compound	space group	method	remark	result
NbW	Cmmm	r2SCAN+SOC	-	cell volume (Z = 2) 67.09 Å³
C11b CuHf2	-	SevenNet-l3i5 (machine-learned potential)	-	volume of the conventional unit cell (Z = 2) 112.3 Å³; volume per atom 18.72 Å³
ScSbSe3	R3m, No. 160	PET-OMAD-S (machine-learned potential)	-	cell volume V (hexagonal axes) 369.3 Å³; number of formula units Z 3
ZnMgSi2SbP3	P1, No. 1	r2SCAN	-	volume of the unit cell (8 atoms) 174.6 Å³
Al2BeC2	P-3m1, No. 164	PET-OMat-S (machine-learned potential)	-	volume of the conventional unit cell 49.78 Å³; number of formula units Z 1; volume per atom 9.957 Å³
BeLiP	P4/nmm, No. 129	PBE	-	cell volume 78.63 Å³; number of atoms in the cell 6; volume per atom 13.10 Å³
calcite-type CoCO3	-	rev-vdW-DF2	-	volume of the unit cell (hexagonal axes) 277.8 Å³; number of formula units Z 6
GaV5	Cmmm, No. 65	PBEsol	-	volume of the unit cell (Z = 2) 157.3 Å³
Mg2BaSb2	P-3m1, No. 164	PBEsol	-	unit cell volume 158.2 Å³; number of formula units Z 1
BiZn3Ca3As2H3	R3, No. 146	r2SCAN	-	volume of the unit cell (hexagonal axes) 656.5 Å³; number of atoms in the cell 36; volume per atom 18.23 Å³
rhombohedral perovskite CsGeCl3	-	PBE	-	volume of the unit cell (hexagonal axes) 505.7 Å³; number of formula units Z 3
CuCoGeSi	Pm, No. 6	PBEsol	-	volume of the conventional unit cell 103.4 Å³; number of atoms in the cell 8
Ga2Sr3As4	C2/c, No. 15	r2SCAN	-	volume of the unit cell 976.1 Å³; number of formula units Z 4
H3CdSBr3	P1, No. 1	rev-vdW-DF2	-	unit-cell volume (Z = 1) 183.1 Å³
OsO4H2	P2_1/c, No. 14	r2SCAN	-	unit cell volume 133.6 Å³; number of atoms in the cell 14
Co	Fm-3m	PBE	-	unit cell volume 44.10 Å³; number of atoms in the cell 4; volume per atom 11.02 Å³
LuScSi2O7	C2, No. 5	SevenNet-0 (machine-learned potential)	-	unit cell volume (Z = 2) 269.3 Å³
Ti3Si5C8	P3m1	PBEsol	-	conventional cell volume (Z = 1) 181.1 Å³; volume per atom 11.32 Å³
ordered chalcopyrite SnZnP2	-	r2SCAN	-	volume of the conventional unit cell (16 atoms) 361.2 Å³
BiCuSCl2	Cmcm	HSE06+D3	-	unit cell volume (20 atoms) 417.6 Å³
In4Sn4BiSb3	P3m1	r2SCAN	-	volume of the unit cell (12 atoms) 357.6 Å³
YScCoRuGa2	Pmc21	r2SCAN	-	unit cell volume (12 atoms) 211.8 Å³; volume per atom 17.65 Å³
Sn3Ir9Y3Si2	P-62m, No. 189	r2SCAN	-	unit-cell volume 290.9 Å³; number of atoms in the cell 17; volume per atom 17.11 Å³
N2O4Cl2F4	P1, No. 1	PBE+D3	-	unit-cell volume 214.0 Å³; number of atoms in the cell 12
Zr2NpCaO8	Cmmm, No. 65	r2SCAN	-	conventional cell volume (Z = 2) 328.6 Å³
Nb4N5	I4/m	r2SCAN	-	unit-cell volume 202.5 Å³; number of formula units Z 2
ULa3As4	Pm-3m, No. 221	SevenNet-0 (machine-learned potential)	-	unit cell volume (8 atoms) 226.1 Å³
D022 Al3Ti	I4/mmm, No. 139	LDA	-	unit cell volume (8 atoms) 121.4 Å³; volume per atom 15.17 Å³
Mo5W2Al	I4/mmm, No. 139	HSE06	-	volume of the unit cell (16 atoms) 246.4 Å³; volume per atom 15.40 Å³
CoPtCu2	Pmmm	SevenNet-0 (machine-learned potential)	doubtful: it relaxed to a cell whose proportions differ from the given one's by over 8%	cell volume 51.84 Å³; number of formula units Z 1
InBa2SbSe5	Cmc2_1, No. 36	r2SCAN+rVV10	-	unit cell volume (Z = 4) 1077 Å³; volume per atom 29.92 Å³
InP	-	PBEsol	-	volume of the unit cell 203.0 Å³; number of atoms in the cell 8